PbS2 (lead disulfide) (No. 164) was studied in HSE06+D3, where its calculated Eg^dir equals 1.01 eV, its calculated energy gap including spin-orbit interaction equals 0.87 eV, its density ρ equals 6.58 g/cm³ and its E_compound − E_competing phases equals 392 meV atom⁻¹.

Within r2SCANh, cubic perovskite strontium titanium trioxide is found to have a calculated Eg^dir of 3.47 eV. Measurements on SrTiO3 (Pm-3m) find a smallest direct gap of 3.75 eV (cubic perovskite, Γ-Γ).

RbMoF4 (No. 14) was studied in HSE06, where its calculated Eg^dir equals 4.11 eV.

Rb2KCeF6 (No. 14) was studied in HSE06, where its calculated Eg^dir equals 3.90 eV.

As2TeS2 (P21) was studied in HSE06, where its calculated Eg^dir equals 2.11 eV.

Ce(CN2)F (No. 63) was studied in HSE06, where its calculated Eg^dir equals 3.53 eV.

Within r2SCAN, CsMgH3 (No. 166) is found to have a calculated Eg^dir of 3.81 eV.

Within HSE06, MgBe2Cl6 (No. 60) is found to have a calculated Eg^dir of 6.65 eV, a density ρ of 2.15 g/cm³ and an E_compound − E_competing phases of 83 meV atom⁻¹.

Within HSE06, Ba2RhIr3O12 (C2) is found to have a calculated Eg^dir of 0.59 eV.

CaCdBe(SO4)F4 (Amm2) was studied in HSE06, where its calculated Eg^dir equals 6.61 eV.

tavorite-type LVPF was studied in HSE06, where its calculated Eg^dir equals 3.40 eV.

Rb3TlO2 (Pmmn) was studied in HSE06, where its calculated Eg^dir equals 1.71 eV, its calculated energy gap including spin-orbit interaction equals 1.66 eV and its calculated smallest same-k valence-to-conduction gap with SOC equals 1.74 eV.

Within HSE06, Ti2V2O7 (No. 12) is found to have a calculated Eg^dir of 3.01 eV.

Within HSE06, TmAuTe2 (No. 164) (remark: 4f levels left out) is found to have a calculated Eg^dir of 1.26 eV and a calculated energy gap including spin-orbit interaction of 0.30 eV.

Within r2SCAN+rVV10, K2SrMgBr6 (P21/c) is found to have a calculated Eg^dir of 5.11 eV.

Within HSE06, RaCd2Sb2 (No. 164) is found to have a calculated Eg^dir of 0.51 eV, a calculated energy gap including spin-orbit interaction of 0.24 eV and a calculated smallest same-k valence-to-conduction gap with SOC of 0.28 eV.

YMo3O6 (No. 206) was studied in r2SCAN+U, where its calculated Eg^dir equals 2.56 eV.

Within r2SCAN, Ba4SrF10 (No. 87) is found to have a calculated Eg^dir of 7.46 eV.

Within r2SCAN+rVV10, C7H14BiNO2S2 (P21) is found to have a calculated Eg^dir of 3.48 eV and a calculated energy gap including spin-orbit interaction of 2.77 eV.

Within HSE06, Ca2CrVO6 (No. 14) is found to have a calculated Eg^dir of 2.22 eV.

Within HSE06, Sr6Mn5O15 (No. 155) is found to have a calculated Eg^dir of 2.62 eV.

BeTe (F-43m) was studied in HSE06, where its calculated Eg^dir equals 4.49 eV. Experiment gives it a smallest direct gap of 4.2 eV.

Within HSE06, MgCrSF5 (No. 1) is found to have a calculated Eg^dir of 2.40 eV.

Rb3PaO4 (No. 13) was studied in r2SCAN, where its calculated Eg^dir equals 3.71 eV and its calculated energy gap including spin-orbit interaction equals 3.39 eV.